crystal, symmetry, method, remark, result
Ni7Sb, Fm-3m, PBEsol, -, cell volume V (32 atoms) 365.8 Å³
ZrIrCo4, No. 216, r2SCAN, -, unit cell volume (Z = 4) 309.1 Å³; volume per atom 12.88 Å³
Ti2NbN3, No. 12, MACE-MPA-0 (machine-learned potential), -, unit cell volume 239.4 Å³; number of formula units Z 4
TiTaCo4Ir2, Pmm2, r2SCAN, doubtful, volume of the unit cell 103.2 Å³; number of atoms in the cell 8; volume per atom 12.90 Å³
Ag8Hg16In7RhSe32, No. 1, r²SCAN+rVV10, -, cell volume V (Z = 1) 1780 Å³
Co4Zn9, I-43m, r2SCAN, -, conventional cell volume (Z = 4) 677.0 Å³
RuCuAl4, No. 156, PET-OMAD-S (machine-learned potential), -, cell volume (6 atoms) 87.20 Å³; volume per atom 14.53 Å³
Cs3Eu2Cl7, No. 139, r²SCAN+rVV10, -, unit-cell volume 871.2 Å³; number of atoms in the cell 24
BaIrS2, Cmcm, LDA, -, conventional cell volume 371.6 Å³; number of atoms in the cell 16
SnZn5Se2Te4, P3m1, r2SCAN, -, volume of the unit cell 343.7 Å³; number of atoms in the cell 12
Cr6IrPd, No. 187, PBEsol, -, conventional cell volume (8 atoms) 96.72 Å³
Lu2C, No. 166, PBEsol, -, "unit cell volume (hexagonal axes, Z = 3) 179.4 Å³; volume per atom 19.93 Å³"
Tl3GaSb4, No. 217, r²SCAN+rVV10, -, conventional cell volume 443.8 Å³; number of formula units Z 2; volume per atom 27.74 Å³
Sc3RhAu2, P-3m1, PET-OMAD-S (machine-learned potential), -, unit-cell volume (6 atoms) 107.8 Å³
HoNbBS, No. 186, PBE, -, unit-cell volume 133.4 Å³; number of formula units Z 2
Sn3In2Se6, P-31m, PBEsol, -, conventional cell volume (11 atoms) 293.9 Å³
Sr6PbGeO2, R32, r2SCAN, -, unit cell volume (hexagonal axes) 799.8 Å³; number of formula units Z 3; volume per atom 26.66 Å³
CdZnO2, No. 115, LDA, -, cell volume V 52.60 Å³; number of atoms in the cell 4
Ca2LiAuIn4, No. 38, r2SCAN, -, unit cell volume (16 atoms) 381.8 Å³
Co3RhSi2, P4/mmm, r2SCAN, -, unit cell volume 68.34 Å³; number of formula units Z 1
CdZn2S3, No. 44, vdW-DF3-opt2, -, cell volume 255.2 Å³; number of formula units Z 2; volume per atom 21.26 Å³
Mg2Zn3STe4, R3m, r2SCAN, -, volume of the conventional unit cell (hexagonal axes) 847.9 Å³; number of atoms in the cell 30
TaOSe, No. 65, PBE, -, cell volume (Z = 4) 201.9 Å³
CsRbCl2F2, No. 107, r2SCAN, -, volume of the unit cell 322.8 Å³; number of formula units Z 2; volume per atom 26.90 Å³
Cr3SiN, No. 63, r2SCAN, -, unit cell volume 225.0 Å³; number of atoms in the cell 20
Pb4(BO3)2(SO4), P21/c, r²SCANh, -, volume of the conventional unit cell (68 atoms) 997.6 Å³
RbAuO2, Cmcm, r2SCAN, -, unit-cell volume 346.1 Å³; number of formula units Z 4; volume per atom 21.63 Å³
Bi6MgNb3O18, No. 1, r2SCAN, -, volume of the unit cell (Z = 1) 387.8 Å³; volume per atom 13.85 Å³
Sr2EuI6, No. 12, r²SCAN+rVV10, -, unit cell volume (18 atoms) 807.8 Å³
Ge6Se5S, No. 44, rev-vdW-DF2, -, cell volume 565.5 Å³; number of formula units Z 2
Hf3NbO8, No. 115, SevenNet-0 (machine-learned potential), -, unit cell volume (Z = 1) 134.5 Å³; volume per atom 11.21 Å³
BaSrTlTaO6, No. 216, BEEF-vdW, -, unit cell volume (Z = 4) 610.9 Å³